Calculated properties

1. Sc4Ni2Ir in R-3m, no. 166: r2SCAN computed electronic band gap Eg with SOC included 0.00 eV
2. Sr9Cu2Zn4O14 in C2/m, (001) surface, ending in Zn over O: r2SCAN direction-averaged surface stress (tensile positive) 1.3 N/m
3. Y3ScO6 in Cmc21, at 300 K: r2SCAN third-order force as a percentage of the second-order force for classical thermal displacements 15, percentage of the inverse lifetime of heat-carrying phonons due to four-phonon collisions 7, Wigner coherence term as a percentage of total κL 11
4. Tb2Mn3Si5 in P4/mnc, no. 128: r2SCAN average Bader volume per Tb atom 15.9 Å^3, average Bader volume per Mn atom 12.4 Å^3, average Bader volume per Si atom 17.4 Å^3
5. CrMnCo2 in P4/mmm, no. 123: r2SCAN real part ε1 of the complex permittivity for 633 nm light 8.9, imaginary dielectric function ε2(633 nm) 20
6. Ca2PtPd in P4/mmm, no. 123: PET-OMat-S (machine-learned potential) (remark: without LO-TO splitting) top zone-centre optical mode 270 cm^-1
7. ThAgPO in P4/nmm, no. 129: r²SCAN with spin–orbit coupling (remark: The undoped crystal's own electrons and holes change the coefficient by 10 μV/K or more up to 10¹⁸ per cm³ at 300 K, up to 10¹⁹ at 600 K and up to 10¹⁹ at 900 K, and the second set's often at heavier doping and lower temperature too. Those values hang on the gap, and on giving electrons and holes the same relaxation time. r2SCAN usually makes a gap too narrow. HSE06 gives these bands a gap of 0.30 eV) equilibrium electron-hole pair density of the undoped crystal at room temperature 5.5e+17 per cm³, equilibrium electron-hole pair density of the undoped crystal at 600 K 4e+18 per cm³, equilibrium electron-hole pair density of the undoped crystal at 900 K 1.2e+19 per cm³
8. RbSnCl3 (rubidium trichlorostannate) in Pnma, no. 62: r²SCAN+rVV10 formation energy from the elements -1.69 eV/atom
9. Zr3O in Cmc21, (151) surface: PBEsol E_surf 1.94 J/m²
10. Mg2Cd2TeSe3 in C2, (001) surface, ending in half a plane of Cd over Te, from the bulk band edges: r²SCAN+rVV10 surface IP 6.05 eV
11. Al3NAs2 in P3m1: PBEsol mean atomic volume 18.3 A^3/atom
12. Sc3Ag3Au2 in P-62m, no. 189: r2SCAN PDOS(EF) of scandium 3d orbitals per eV per atom of Sc 0.89, PDOS(EF) of silver 4d orbitals per eV per atom of Ag 0.048, PDOS(EF) of gold 5d orbitals per eV per atom of Au 0.046